Simulation summary

crystal	symmetry	method	remark	formation energy [eV/atom]
Mg$_5$Pd	P4/mmm	optB88-vdW	doubtful: it relaxed to a cell whose proportions differ from the given one's by over 8%	-0.3